{"formula": "PdCrAs", "sg": "No. 189", "xc": "PBEsol+DMFT", "largest long-lived d-shell local moment in the paramagnetic state [Bohr magnetons]": 3.057, "largest instantaneous d-electron local moment [Bohr magnetons]": 3.398}
{"formula": "C11H9AuCl3N", "sg": "P-1", "xc": "r2SCAN+rVV10", "electron effective mass mn* (density of states) [m0]": 15, "conduction band effective density of states Nc at 300 K [cm⁻³]": 1.5e+21, "energy separation between the two lowest conduction bands [eV]": 0.00, "mh* [m0]": 14, "hole DOS effective mass [m0]": 10, "effective DOS Nv (T = 300 K) [cm⁻³]": 7.9e+20}
{"formula": "C16H11BrO2", "sg": "No. 2", "xc": "r2SCAN+rVV10 shifted to the HSE06 gap", "refractive index for 589 nm light polarised at an angle of 30° to the a-axis": 1.77, "n(589 nm) at 31° from the b axis": 1.98, "refractive index at 37° from [001] at a wavelength of 589 nm": 2.05}
{"formula": "Fe2P2O7", "sg": "P21/c", "xc": "r2SCAN+U", "maximum atomic magnetic moment μ_max [Bohr magnetons]": 3.51, "saturation magnetization [T]": 0.00, "E(lowest non-FM order) − E(FM) [meV per magnetic atom]": -2}
{"formula": "CrSrN3", "sg": "No. 63", "xc": "DFT (r2SCAN)", "ε2^inter(0.5 eV)": 8.8, "ε2^inter(0.75 eV)": 8.0, "ε2^inter(1 eV)": 11, "ε2^inter(1.25 eV)": 28, "ε2^inter(1.5 eV)": 19, "ε2^inter(2 eV)": 14}
{"formula": "ZnKAs", "sg": "No. 194", "case": "T/K = 300", "xc": "r2SCAN+rVV10", "median vg of heat-carrying phonons along the direction of lowest κ [km s⁻¹]": 1.5, "median lifetime of heat-carrying phonons along the direction of lowest thermal conductivity [ps]": 10}
{"formula": "ZrBr3", "sg": "No. 193", "xc": "r2SCAN+rVV10", "remark": "has imaginary modes", "minimum phonon frequency (negative if imaginary) [cm⁻¹]": -130}
{"formula": "Ru4Zr3Hf(0001) slab", "sg": "No. 166", "case": "Ru-terminated, with Zr, Ru and Hf beneath", "xc": "DFT (r2SCAN)", "work function Φ [eV]": 4.00}
{"formula": "C13H9ClFNO", "sg": "No. 9", "xc": "r2SCAN+rVV10", "Vzz at the O nucleus [×10²¹ V/m²]": -14.5, "EFG asymmetry (O)": 0.37, "magnitude of the O quadrupole coupling constant [MHz]": 8.99, "highest NQR transition frequency for O [MHz]": 2.63, "Vzz at the N nucleus [×10²¹ V/m²]": -6.96, "EFG asymmetry (N)": 0.38}
{"formula": "Ga2ZnIr2RuGe2", "sg": "No. 34", "case": "temperature: 300", "xc": "hybrid DFT (HSE06)", "Γ_4ph/Γ_total of heat-carrying modes (300 K, BTE, HSE06) [%]": 7.6, "mean free path above which phonons carry half of the heat at 300 K (Boltzmann transport, HSE06) [nm]": 29.2}
{"formula": "Ni5Fe", "sg": "No. 38", "case": "Pt substitutional on Fe, substitution level 1/6", "xc": "DFT-PBEsol", "density of states N(E) averaged over approximately EF ± 0.4 eV [states/eV per atom]": 1.226, "spin polarisation in the vicinity of the Fermi level [%]": -60.95, "cell spin magnetic moment [Bohr magnetons]": 32.62, "max. atomic spin moment ms [Bohr magnetons]": 2.715}
{"formula": "Ga2ZnV", "sg": "No. 119", "xc": "DFT-PBEsol", "B0 [GPa]": 129}
{"formula": "AgSbO7Se2", "sg": "No. 63", "xc": "r2SCAN+rVV10", "E above hull [meV atom⁻¹]": 0.0, "cohesive energy [eV atom⁻¹]": 3.82, "mass density [g cm⁻³]": 5.55, "formation enthalpy with spin-orbit coupling [eV atom⁻¹]": -0.966}
{"formula": "La2SeF4", "sg": "No. 136", "xc": "hybrid DFT (HSE06)", "calculated bandgap energy [eV]": 4.56}
{"formula": "W2SSeTe2", "sg": "P3m1", "case": "neutral W vacancy (next to 3 S and 3 Se), 24-atom cell", "xc": "r2SCAN+rVV10", "remark": "doubtful: the moment doesn't fit the electron count, so bands are partly filled on this k-mesh", "cell spin magnetic moment [Bohr magnetons]": 0.531, "max. atomic spin moment ms [Bohr magnetons]": 0.050}
{"formula": "MoTiHf2N2(010) slab", "sg": "No. 38", "case": "7.5 Å thick film", "xc": "DFT-PBEsol", "calculated bandgap energy [eV]": 0.00}
{"formula": "AuMgLaTe3", "sg": "No. 11", "xc": "r2SCAN+rVV10", "E above hull [meV atom⁻¹]": 67, "cohesive energy [eV atom⁻¹]": 3.99, "mass density [g cm⁻³]": 7.21, "formation enthalpy with spin-orbit coupling [eV atom⁻¹]": -1.090}
{"formula": "SrO-terminated SrTiO3(001) (cubic perovskite structure) with an Ir(111) overlayer", "xc": "r2SCAN+rVV10", "remark": "the interface didn't stay intact", "interlayer distance at the interface [angstrom]": 2.34}
{"formula": "amorphous Si59B31Ti10 oxide", "xc": "r2SCAN+rVV10", "remark": "a learned potential made the glass; the cells have voids", "vibrational specific heat (harmonic, T = 100 K) [kJ/(kg K)]": 0.286, "vibrational specific heat (harmonic, T = 150 K) [kJ/(kg K)]": 0.432, "vibrational specific heat (harmonic, T = 200 K) [kJ/(kg K)]": 0.557, "vibrational specific heat (harmonic, T = 250 K) [kJ/(kg K)]": 0.664, "vibrational specific heat (harmonic, T = 300 K) [kJ/(kg K)]": 0.756, "vibrational specific heat (harmonic, T = 400 K) [kJ/(kg K)]": 0.900}
{"formula": "PbZrO3", "sg": "R-3", "case": "(0001) surface, ending in Pb over 3 O, from the bulk band edges", "xc": "r2SCAN+rVV10", "surface ionisation energy [eV]": 4.84}
{"formula": "BaRh2Sb", "sg": "R-3m", "case": "(11-20) surface, 6.7 Å film", "xc": "DFT-PBEsol", "work function Φ [eV]": 3.56}
{"formula": "Sc2CaSe4", "sg": "No. 10", "case": "holes", "xc": "r2SCAN + SOC", "remark": "The undoped crystal's own electrons and holes change the coefficient by 10 μV/K or more up to 10¹⁸ per cm³ at 900 K, and the second set's often at heavier doping and lower temperature too. Those values hang on the gap, and on giving electrons and holes the same relaxation time. r2SCAN usually makes a gap too narrow. HSE06 gives these bands a gap of 1.42 eV", "thermopower S with 1e+18 carriers/cm³ at 300 K [uV/K]": 405, "thermopower S with 1e+19 carriers/cm³ at 300 K [uV/K]": 217, "thermopower S with 1e+20 carriers/cm³ at 300 K [uV/K]": 85, "thermopower S with 1e+21 carriers/cm³ at 300 K [uV/K]": 33}
{"formula": "Pt2Ca2Ge", "sg": "No. 15", "xc": "DFT (r2SCAN)", "average on-site force constant of Ca [N/m]": 70, "average on-site force constant of Pt [N/m]": 121, "average on-site force constant of Ge [N/m]": 113}
{"formula": "CuPt3Ti4", "sg": "No. 47", "xc": "DFT (r2SCAN)", "wavenumber of the lowest-lying optical phonon at the Brillouin zone centre (negative if imaginary) [cm⁻¹]": 32.09}
{"formula": "GaIn4P2Sb3", "sg": "No. 160", "xc": "hybrid DFT (HSE06)", "atomic volume [Å³ per atom]": 30.0}
{"formula": "Hf4ZrN6", "sg": "Cmcm", "xc": "DFT (r2SCAN)", "mass density [g cm⁻³]": 11.27, "formation energy with respect to competing phases [meV atom⁻¹]": 24, "cohesive energy [eV atom⁻¹]": 7.37, "density of states at the Fermi level [per eV per atom]": 0.23}
{"formula": "RbIrS2", "sg": "R-3m", "xc": "hybrid DFT (HSE06)", "mass density [g cm⁻³]": 6.779, "mean NN distance [angstrom]": 2.613, "lattice parameter along the a axis [angstrom]": 3.714, "lattice parameter c [angstrom]": 21.03, "⟨d⟩ from the Rb site to its 6 NNs [angstrom]": 3.224}
{"formula": "ZnPt4Cd3", "sg": "No. 139", "xc": "optPBE-vdW", "atomic volume [Å³ per atom]": 17.1}
{"formula": "CuAuIn2Se4", "sg": "I-42m", "case": "electrons", "xc": "HSE06 + SOC", "maximum PF/τ at 600 K with a Seebeck coefficient of at least 100 μV/K in magnitude [×10¹⁰ W/(m K² s)]": 1.9, "maximum PF/τ at 900 K with a Seebeck coefficient of at least 100 μV/K in magnitude [×10¹⁰ W/(m K² s)]": 4.1}
{"formula": "InNb4C2S", "sg": "No. 187", "xc": "DFT (r2SCAN)", "reflectance (λ = 450 nm) [%]": 49, "reflectance (λ = 550 nm) [%]": 46, "reflectance (λ = 633 nm) [%]": 52, "reflectance (λ = 650 nm) [%]": 53}
{"formula": "alpha-Al2O3", "sg": "R-3c", "case": "Ge on Al's site next to Zr on Al's site", "xc": "DFT (r2SCAN)", "remark": "some electrons of Ge_Al–Zr_Al(-3) may be the host's own; some electrons of Ge_Al–Zr_Al(-4) may be the host's own; Ge_Al–Zr_Al(-4) may not be converged; the host may rearrange around Ge_Al–Zr_Al(-4)", "(4−/3−) level relative to the valence band maximum [eV]": 7.26}
{"formula": "FeMg14CaO16", "sg": "No. 123", "xc": "DFT (r2SCAN)", "average spin moment ms per Fe site including the moments it induces [Bohr magnetons]": 3.94}